DFT results

crystal, method, remark, magnetic moment per formula unit [μB]
spinel cadmium dichromium tetraoxide, BLYP, in its own antiferromagnetic order, 0.00